DFT results

At the PBEsol level, ordered SrCo3Al0.5Ga1.5 [#187] shows a ΔE_mix vs. P6/mmm SrCo3Ga2 and P6/mmm SrCo3Al2 of 0.371 meV atom⁻¹, a Poisson's ratio (Hill) of 0.275, a speed of sound (longitudinal, polycrystalline) of 5.312 km/s, a transverse wave speed cT in a polycrystalline solid of 2.958 km/s and a θD from elastic constants of 396.3 K.